Simulation summary

We ran DFT-r2SCAN on Cu2V2O7 (P-1) and found that its molar heat capacity at constant volume at 50 K is 35 J/(mol K), its molar heat capacity at constant volume at 100 K is 90 J/(mol K), its molar heat capacity at constant volume at 200 K is 164 J/(mol K), its molar heat capacity at constant volume at 298 K is 202 J/(mol K), its molar heat capacity at constant volume at 600 K is 250 J/(mol K) and its molar heat capacity at constant volume at 1000 K is 264 J/(mol K).
We ran PBEsol+DMFT on tetragonal Co8Cr (I4/mmm) and found that its linear specific heat coefficient γ is 69.435 mJ/(mol K²).
When tetragonal Sr3Te2S (I4/mmm) is calculated with r²SCAN+rVV10, the molar heat capacity at constant volume at 50 K is 71.4 J/(mol K), the molar heat capacity at constant volume at 100 K is 118.8 J/(mol K), the molar heat capacity at constant volume at 200 K is 140.4 J/(mol K), the molar heat capacity at constant volume at 298 K is 145.2 J/(mol K), the molar heat capacity at constant volume at 600 K is 148.8 J/(mol K) and the molar heat capacity at constant volume at 1000 K is 149.4 J/(mol K).
We ran DFT-r2SCAN on rhombohedral CuPt2Ge4 (R-3m) and found that its ΔE_hull is 82 meV atom⁻¹, its cohesive energy Ec is 4.61 eV per atom, its Fermi-level density of states is 0.36 per eV per atom, its unrenormalised electronic heat capacity coefficient is 5.95 mJ/(mol K²), its density is 10.25 g/cm^3 and its SOC-corrected formation energy is -0.201 eV per atom.
When rhombohedral Al4Zr3C6 (R-3m) is calculated with DFT-r2SCAN, the ΔE_hull is 33 meV atom⁻¹, the cohesive energy Ec is 6.52 eV per atom, the Fermi-level density of states is 0.15 per eV per atom, the unrenormalised electronic heat capacity coefficient is 4.5 mJ/(mol K²) and the density is 4.76 g/cm^3.
When Ta4GeC2 (Cmcm) is calculated with DFT-r2SCAN, the ΔE_hull is 61 meV atom⁻¹, the cohesive energy Ec is 7.83 eV per atom, the Fermi-level density of states is 0.34 per eV per atom, the unrenormalised electronic heat capacity coefficient is 5.67 mJ/(mol K²), the density is 14.2 g/cm^3 and the SOC-corrected formation energy is -0.555 eV per atom.
When hexagonal Pd3Nb (P63/mmc) is calculated with PBEsol+DMFT, the linear specific heat coefficient γ is 6.480 mJ/(mol K²).
We ran DFT-r2SCAN on orthorhombic GaPtCe (Pnma) and found that its ΔE_hull is 0.0 meV atom⁻¹, its cohesive energy Ec is 5.28 eV per atom, its Fermi-level density of states is 0.98 per eV per atom, its unrenormalised electronic heat capacity coefficient is 6.93 mJ/(mol K²), its density is 10.8 g/cm^3 and its SOC-corrected formation energy is -1.102 eV per atom.
We ran DFT-r2SCAN on orthorhombic Ga3Co5 (Cmmm) and found that its molar heat capacity at constant volume at 50 K is 33.6 J/(mol K), its molar heat capacity at constant volume at 100 K is 108.0 J/(mol K), its molar heat capacity at constant volume at 200 K is 168.0 J/(mol K), its molar heat capacity at constant volume at 298 K is 184.8 J/(mol K), its molar heat capacity at constant volume at 600 K is 196.0 J/(mol K) and its molar heat capacity at constant volume at 1000 K is 198.4 J/(mol K).
We ran DFT-r2SCAN on cubic BeZn3S4 (P-43m) and found that its S_vib at 50 K is 16.8 J/(mol K), its S_vib at 100 K is 58.4 J/(mol K), its S_vib at 200 K is 140.0 J/(mol K), its S_vib at 298 K is 204.8 J/(mol K), its S_vib at 600 K is 332.8 J/(mol K) and its S_vib at 1000 K is 432.8 J/(mol K).
We ran r²SCAN+rVV10 on amorphous Si0.67B0.21H0.12 (ρ = 2.285 g/cm³) (remark: a learned potential made the glass) and found that its phonon entropy at 300 K is 1.98 k_B per atom and its phonon zero-point energy is 90.6 meV atom⁻¹.
We ran DFT-r2SCAN on Ca2Rh (Fm-3m) and found that its S_vib at 50 K is 18.6 J/(mol K), its S_vib at 100 K is 49.8 J/(mol K), its S_vib at 200 K is 94.2 J/(mol K), its S_vib at 298 K is 122.7 J/(mol K), its S_vib at 600 K is 174.0 J/(mol K) and its S_vib at 1000 K is 212.1 J/(mol K).
We ran DFT-r2SCAN on Ba3RhIn (Pm) and found that its ΔE_hull is 52 meV atom⁻¹, its cohesive energy Ec is 3.11 eV per atom, its Fermi-level density of states is 0.74 per eV per atom, its unrenormalised electronic heat capacity coefficient is 8.75 mJ/(mol K²) and its density is 5.18 g/cm^3.
We ran DFT-r2SCAN on Mg8Au6Al (R-3) and found that its ΔE_hull is 13 meV atom⁻¹, its cohesive energy Ec is 3.06 eV per atom, its Fermi-level density of states is 0.35 per eV per atom, its unrenormalised electronic heat capacity coefficient is 12.4 mJ/(mol K²), its density is 7.94 g/cm^3 and its SOC-corrected formation energy is -0.561 eV per atom.
We ran PBEsol+DMFT on tetragonal VIn2Cl5Br (I4mm) and found that its linear specific heat coefficient γ is 92.25 mJ/(mol K²).
We ran PBEsol+DMFT on orthorhombic WNbCN (Amm2) and found that its linear specific heat coefficient γ is 1.056 mJ/(mol K²).
We ran DFT-r2SCAN on tetragonal Ag4PtMg5 (P4/mmm) and found that its ΔE_hull is 12 meV atom⁻¹, its cohesive energy Ec is 2.92 eV per atom, its Fermi-level density of states is 0.30 per eV per atom, its unrenormalised electronic heat capacity coefficient is 7.0 mJ/(mol K²), its density is 7.09 g/cm^3 and its SOC-corrected formation energy is -0.340 eV per atom.
When cubic Ru6Sr4O18Cl (I23) is calculated with DFT-r2SCAN, the ΔE_hull is 0.0 meV atom⁻¹, the cohesive energy Ec is 5.17 eV per atom, the Fermi-level density of states is 0.20 per eV per atom, the unrenormalised electronic heat capacity coefficient is 13.9 mJ/(mol K²) and the density is 5.35 g/cm^3.
We ran PBEsol+DMFT on Ti2FeAuCo2Al2 (P-4m2) (remark: not the ground state) and found that its linear specific heat coefficient γ is 24.224 mJ/(mol K²).
We ran DFT-r2SCAN on PdPtAgB (R3m) and found that its ΔE_hull is 80 meV atom⁻¹, its cohesive energy Ec is 4.87 eV per atom, its Fermi-level density of states is 0.20 per eV per atom, its unrenormalised electronic heat capacity coefficient is 1.92 mJ/(mol K²), its density is 12.16 g/cm^3 and its SOC-corrected formation energy is -0.139 eV per atom.
We ran PBEsol+DMFT on monoclinic SnNi10Ge (C2/m) and found that its linear specific heat coefficient γ is 65.02 mJ/(mol K²).
When trigonal Al6PdCa2 (P-3m1) is calculated with DFT-r2SCAN, the ΔE_hull is 90 meV atom⁻¹, the cohesive energy Ec is 3.73 eV per atom, the Fermi-level density of states is 0.39 per eV per atom, the unrenormalised electronic heat capacity coefficient is 8.37 mJ/(mol K²) and the density is 3.28 g/cm^3.
When monoclinic Ni8In4Co (C2/m) is calculated with PBEsol+DMFT, the linear specific heat coefficient γ is 71.54 mJ/(mol K²).
We ran DFT-r2SCAN on Ni8Pt6Cu (P-1) and found that its ΔE_hull is 31 meV atom⁻¹, its cohesive energy Ec is 5.10 eV per atom, its Fermi-level density of states is 0.92 per eV per atom, its unrenormalised electronic heat capacity coefficient is 32.5 mJ/(mol K²), its density is 14.83 g/cm^3 and its SOC-corrected formation energy is -0.086 eV per atom.
We ran DFT-r2SCAN on tetragonal CuPt3Sr2Si4 (P-4m2) and found that its ΔE_hull is 21 meV atom⁻¹, its cohesive energy Ec is 5.15 eV per atom, its Fermi-level density of states is 0.41 per eV per atom, its unrenormalised electronic heat capacity coefficient is 9.6 mJ/(mol K²), its density is 8.58 g/cm^3 and its SOC-corrected formation energy is -0.828 eV per atom.
When hexagonal NiTaB (P-62m) is calculated with PBEsol+DMFT at 600 K with a fixed double counting, the smaller of the magnetic-ion shares of the valence and conduction band edge states in DMFT, taken as 0 when no gap exists or a wide band sets it is 0.00 % and the electronic heat capacity coefficient by DMFT is 1.8 mJ/(mol K²).
When amorphous Se48Ge31Ga11Te10 is calculated with r²SCAN+rVV10 (remark: a learned potential made the glass), the phonon entropy at 300 K is 4.85 k_B per atom and the phonon zero-point energy is 26.4 meV atom⁻¹.
When AmPdH3 (Pm-3m) is calculated with DFT-r2SCAN, the cohesive energy Ec is 3.18 eV per atom, the Fermi-level density of states is 0.25 per eV per atom, the unrenormalised electronic heat capacity coefficient is 2.90 mJ/(mol K²), the density is 10.8 g/cm^3 and the SOC-corrected formation energy is -0.481 eV per atom.
When Magnéli phase V5O9 is calculated with r²SCAN+U, the molar heat capacity at constant volume at 50 K is 18 J/(mol K), the molar heat capacity at constant volume at 100 K is 80 J/(mol K), the molar heat capacity at constant volume at 200 K is 199 J/(mol K), the molar heat capacity at constant volume at 298 K is 263 J/(mol K), the molar heat capacity at constant volume at 600 K is 323 J/(mol K) and the molar heat capacity at constant volume at 1000 K is 339 J/(mol K).
When monoclinic Bi4Sn2AuNi (C2/m) is calculated with PET-MAD, harmonic, at constant volume, on a structure that the potential relaxed and DFT didn't, the lattice specific heat Cv at 298 K (harmonic phonons, ML potential) is 195.2 J/(mol K).
We ran r²SCAN+rVV10 on monoclinic ZrPa2Na3Te6 (C2/m) and found that its ΔE_hull is 38 meV atom⁻¹, its cohesive energy Ec is 4.26 eV per atom, its Fermi-level density of states is 0.51 per eV per atom, its unrenormalised electronic heat capacity coefficient is 14.5 mJ/(mol K²), its density is 6.36 g/cm^3 and its SOC-corrected formation energy is -1.076 eV per atom.
When tetragonal Ga2MgSiAs4 (I-42m) is calculated with DFT-r2SCAN, the S_vib at 50 K is 25.6 J/(mol K), the S_vib at 100 K is 78.4 J/(mol K), the S_vib at 200 K is 173.6 J/(mol K), the S_vib at 298 K is 242.4 J/(mol K), the S_vib at 600 K is 375.2 J/(mol K) and the S_vib at 1000 K is 475.2 J/(mol K).